orthorhombic H6NiV2 in Immm, #71 by r²SCAN → cell volume 113.6 Å³, number of atoms in the cell 18
rhombohedral CaCu2Pd in R3m, #160 by r²SCAN+rVV10 → cell volume (hexagonal axes) 219.9 Å³, number of atoms in the cell 12
tetragonal In4Sr in I4/mmm, #139 by r²SCAN → cell volume (Z = 2) 292.2 Å³
orthorhombic S3TeZr2 in Pmn21, #31 by r²SCAN+rVV10 → cell volume (12 atoms) 311.3 Å³
monoclinic beryllium carbonate in Cc, #9 by r²SCAN+rVV10 → cell volume 209.0 Å³, number of atoms in the cell 20
orthorhombic Ca2CdPd2 in Immm, #71 by r²SCAN → cell volume 226.2 Å³, number of formula units Z 2, volume per atom 22.62 Å³
trigonal Cd2HgTe6Zn3 in P3m1, #156 by MACE-MPA-0+D3(BJ) (machine-learned potential) → cell volume 381.7 Å³, number of formula units Z 1
rhombohedral AlAu4CaGa2 in R-3m, #166 by r²SCAN → cell volume (hexagonal axes, Z = 3) 460.6 Å³
hexagonal CGaNbZr in P-6m2, #187 by PBEsol → cell volume (Z = 2) 121.8 Å³
MoPd2Cu in Fmmm by PBEsol (remark: doubtful: it relaxed to a cell whose proportions differ from the given one's by over 8%) → cell volume (16 atoms) 222.0 Å³
orthorhombic N5Ta2V in Pnma, #62 by r²SCAN → cell volume 353.6 Å³, number of atoms in the cell 32
tetragonal Al5As4Sb in I-4m2, #119 by GFN1-xTB (tight binding) → cell volume 447.9 Å³, number of atoms in the cell 20
tetragonal hafnium silicon telluride in I4/mmm, #139 by r²SCAN+D4 → cell volume (12 atoms) 274.0 Å³
rhombohedral GeNa2S4Sr in R3c, #161 by vdW-DF2 → cell volume (hexagonal axes, 144 atoms) 3581 Å³
Ti6MoNi5 in Immm by r²SCAN → cell volume (Z = 2) 330.2 Å³
orthorhombic Cr3Mn3RuV in Pmmm, #47 by r²SCAN (remark: doubtful) → cell volume (Z = 1) 107.7 Å³
rhombohedral Ge4O7S in R3, #146 by MACE-MPA-0 (machine-learned potential) → cell volume (hexagonal axes, 36 atoms) 372.6 Å³
trigonal AgI6Rb2Rh in P-3m1, #164 by r²SCAN+rVV10 → cell volume (10 atoms) 378.5 Å³
rhombohedral Ba2OS in R-3m, #166 by r²SCAN → cell volume (hexagonal axes) 319.0 Å³, number of formula units Z 3, volume per atom 26.58 Å³
fresnoite-type barium titanium germanate in P4bm, #100 by r²SCAN → cell volume 411.8 Å³, number of atoms in the cell 26
monoclinic Ba6Ge3PbSn2 in C2, #5 by PBEsol → cell volume (24 atoms) 846.8 Å³, volume per atom 35.28 Å³
C in Fd-3m by LDA → cell volume (8 atoms) 44.05 Å³
tetragonal Au2CeGeZn in I4mm, #107 by r²SCAN → cell volume (Z = 2) 202.9 Å³
tetragonal Al4Nb in I4/m, #87 by r²SCAN → cell volume 160.4 Å³, number of formula units Z 2, volume per atom 16.04 Å³